First-principles data

Calculations on rhombohedral LuOH (space group #166) with MACE-MPA-0 (machine-learned potential) yield a lowest optical phonon at the zone centre (negative if imaginary) of 97.76 cm⁻¹.
With HSE06 hybrid DFT, we obtain for trigonal LiTlNpF6 (space group #163) a calculated least direct gap of 4.17 eV.